r2SCAN predicts that intermetallic Ni2Ir in No. 63 has a nearest neighbours (Ni–Ir) of 2.53 Å and a nearest neighbours (Ni–Ni) of 2.54 Å.
r2SCAN predicts that the (110) face of ordered Rb0.5Li0.5F in No. 15 (Li-terminated, with F beneath) has an outer atoms move out from slab middle (Li) of -0.34 Å.
r2SCAN predicts that GeMoPt2Si2 in No. 26 has a mean Bader charge (Mo) of 0.46 e, a mean Bader charge (Pt) of -1.12 e, a mean Bader charge (Ge) of 0.04 e and a mean Bader charge (Si) of 0.87 e.
r2SCAN+rVV10 gives the cesium potassium gallium bromide CsKGa2Br8 in No. 148 a calculated band gap of 4.19 eV.
r2SCAN predicts that intermetallic MnCo2Rh in No. 216 has a formation energy of -0.09 eV per atom.
r2SCAN gives the silver zinc fluoride Ag2Zn2F7 in No. 2 an energy above hull of 82 meV/atom, a cohesive energy of 3.26 eV/atom and a density of 5.10 g/cm³.
r2SCAN+rVV10 predicts that the cesium yttrium protactinium sulfide Cs2YPaS4 in No. 10 has a mean Bader basin volume (Cs) of 35.1 Å³, a mean Bader basin volume (Y) of 15.0 Å³, a mean Bader basin volume (Pa) of 21.8 Å³ and a mean Bader basin volume (S) of 31.2 Å³.
r2SCAN gives the manganese rhodium germanide MnRhGe in No. 46 an electrons per atom (filled shells, Mn 3d) of 5.5, a band centre from the Fermi level (filled shells, Mn 3d) of -3.28 eV, an electrons per atom (filled shells, Rh 4d) of 8.4, a band centre from the Fermi level (filled shells, Rh 4d) of -3.11 eV, an electrons per atom (filled shells, Ge 4s) of 1.4 and a band centre from the Fermi level (filled shells, Ge 4s) of -9.82 eV.
PET-OMAD-S (machine-learned potential) predicts that Ca4F4SeTe in No. 65 (+3% equibiaxial strain in (001), other strain components zero) (remark: without LO-TO splitting) has a highest zone-center phonon of 343 cm⁻¹.
r2SCAN+rVV10 with HSE06 band edges predicts that a vacancy on the Se sublattice (V_Se) in MoSe2Te2W in No. 187 (remark: further charges may be stable) has a zero phonon line (hole capture at charge -1) of 0.85 eV, a relaxation energy (hole capture at charge -1) of 0.12 eV, a mean phonon energy (hole capture at charge -1) of 15 meV, a lower bound on the Huang Rhys factor (hole capture at charge -1) of 8.1, a classical barrier to nonradiative capture (hole capture at charge -1) of 1.08 eV and an emission peak if radiative (hole capture at charge -1) of 0.73 eV.
r2SCAN gives Zr2GeSi in P21/m a permittivity at 633 nm (ε1) of 0.53 and a permittivity at 633 nm (ε2) of 18.
r2SCAN+U predicts that the magnesium iron tin oxide MgFe2SnO6 in No. 146 (temperature: 600 K) has a cubic forces at classical thermal displacements percent of harmonic of 20, a four phonon percent of heat carrying phonons scattering of 7 and a tunnelling percent of conductivity of 12.
r2SCAN predicts that Mn5Al6 in Immm (remark: doubtful) has a volume of 14.2 Å³ per atom.
PBEsol predicts that intermetallic SrCuIn3 in No. 107 (same cell size and shape as LaCuIn3) has a density of states within about 0.2 eV of the Fermi level of 0.355 states/eV per atom, a Drude plasma energy (mean over directions) of 5.998 eV, a Drude plasma energy (in the basal plane) of 6.014 eV, a Drude plasma energy (along c) of 5.965 eV, a resistivity times mean free path, ρλ (mean over directions) of 13.21 10⁻¹⁶ Ω m² and a resistivity times mean free path, ρλ (in the basal plane) of 12.90 10⁻¹⁶ Ω m².
r2SCAN predicts that La2Pd4InGa3 in P-4m2 has a mean Bader basin volume (La) of 22.4 Å³, a mean Bader basin volume (Pd) of 22.3 Å³, a mean Bader basin volume (In) of 20.1 Å³ and a mean Bader basin volume (Ga) of 16.6 Å³.
r2SCAN with HSE06 band edges predicts that a La-for-Ba substitution (La_Ba) in rhombohedral barium titanate in No. 160 (remark: further charges may be stable) has a unpaired electrons (charge +1) of 0.00 and a unpaired electrons (charge 0) of 1.
MACE-MPA-0 (machine-learned potential) predicts that MnFePtNi5 in Amm2 (on the lattice of MnFeCoNi5) has a bulk modulus of 281 GPa.
r2SCAN+rVV10 predicts that the rubidium sodium ruthenium bromide Rb2NaRuBr6 in No. 87 has a volume of 30.1 Å³ per atom.
r2SCAN gives the lanthanum tantalum oxide La5Ta2O12 in No. 12 a rms displacement at 298 K (O, a) of 0.084 Å, a rms displacement at 298 K (O, b) of 0.082 Å and a rms displacement at 298 K (O, c) of 0.086 Å.
In the lab, CuTe (vulcanite, Pmmn) shows a density of 7.1 g/cm³ (calculated from X-ray cell). r2SCAN+D4 gives CuTe (copper monotelluride) in No. 156 a density of 6.78 g/cm³, an energy above competing phases of 57 meV/atom and a states at Fermi level of 0.68 per eV per atom.
r2SCAN gives LuAlO3 (LuAP) in No. 194 an elastic constant (C11) of 294 GPa, an elastic constant (C12) of 131 GPa, an elastic constant (C13) of 161 GPa, an elastic constant (C33) of 309 GPa and an elastic constant (C44) of 145 GPa.
r2SCAN gives wurtz-stannite CdCu2S4Si (temperature: 600 K) a frequency below which heat is carried (50%) of 35 cm-1 and a frequency below which heat is carried (90%) of 55 cm-1.
r2SCAN predicts that the hafnium titanium silicide HfTiSi in No. 189 has a resistivity times mean free path along worst axis of 54.4 ×10⁻¹⁶ Ω m².
PET-OMat-S (machine-learned potential) predicts that intermetallic CrIr3 in No. 221 has a bulk modulus of 311 GPa.